Calculated properties

1. Fe3AlSi [Pm-3m]: DFT (PBEsol) cell volume (Z = 1) 70.15 Å³, volume per atom 14.03 Å³
2. Ni2Cu7Be8Pb [P4/nmm]: DFT (PBEsol) unit cell volume (36 atoms) 383.8 Å³
3. KLiCdSe2 [C2/m, no. 12]: DFT-LDA volume of the unit cell (Z = 4) 519.9 Å³, volume per atom 25.99 Å³
4. In2HfTi2Mo4S14 [P312, no. 149]: DFT (PBEsol) volume of the conventional unit cell (23 atoms) 524.2 Å³
5. C13H16Ru [P-1]: vdW-DF3-opt2 (remark: doubtful: the cell isn't fully relaxed) conventional cell volume 488.9 Å³, number of atoms in the cell 60, volume per atom 8.148 Å³
6. Ga4SeS3 [P1, no. 1]: MACE-MPA-0+D3(BJ) (machine-learned potential) volume of the conventional unit cell 182.8 Å³, number of formula units Z 1
7. Ga3P2Sb [Imm2, no. 44]: MACE-MPA-0 (machine-learned potential) unit-cell volume 281.6 Å³, number of formula units Z 2
8. Be4S5 [C2/c, no. 15]: r2SCAN meta-GGA unit cell volume 549.4 Å³, number of formula units Z 4
9. Sn (elemental tin) [I41/amd, no. 141]: MACE-MPA-0 (machine-learned potential) unit cell volume (4 atoms) 143.2 Å³
10. RhNi2AgAl4 [P4/mmm, no. 123]: r2SCAN meta-GGA volume of the unit cell (8 atoms) 105.8 Å³, volume per atom 13.22 Å³
11. Ga4TeS3 [Cm]: HSE06+D3 unit cell volume 399.7 Å³, number of formula units Z 2
12. VO2F [Pnma]: r2SCAN+rVV10 volume of the conventional unit cell (16 atoms) 188.0 Å³, volume per atom 11.75 Å³
13. La2PbSnO6 [R-3, no. 148]: MACE-MPA-0 (machine-learned potential) conventional cell volume (hexagonal axes, Z = 3) 501.1 Å³
14. TiO2 [Pnma]: DFT (PBE) cell volume V (12 atoms) 203.6 Å³, volume per atom 16.97 Å³
15. Li6P2Te3Se5 [P1, no. 1]: BLYP volume of the conventional unit cell 446.6 Å³, number of atoms in the cell 16
16. c-boron nitride: AFQMC volume of the unit cell 46.98 Å³, number of atoms in the cell 8
17. HgZn3S2Te2 [R3m, no. 160]: r2SCAN meta-GGA unit cell volume (hexagonal axes) 609.5 Å³, number of formula units Z 3, volume per atom 25.40 Å³
18. LaMgZnAl [F-43m, no. 216]: r2SCAN meta-GGA unit cell volume 362.7 Å³, number of formula units Z 4
19. double perovskite cesium sodium yttrium fluoride: vdW-DF-cx unit cell volume 751.0 Å³, number of formula units Z 4
20. In2CO [R-3m]: DFT-LDA unit cell volume (hexagonal axes, Z = 6) 346.0 Å³, volume per atom 14.42 Å³
21. Zr3NbPd8 [C2/m, no. 12]: BEEF-vdW volume of the unit cell (24 atoms) 418.3 Å³
22. Gd2MoO6 [C2/c, no. 15]: r2SCAN meta-GGA conventional cell volume 952.6 Å³, number of formula units Z 8
23. Ir2Cd3 [P-3m1, no. 164]: optB88-vdW unit cell volume 99.49 Å³, number of formula units Z 1
24. Ca3ScNSb2 [Immm]: r2SCAN meta-GGA volume of the conventional unit cell (14 atoms) 341.4 Å³, volume per atom 24.38 Å³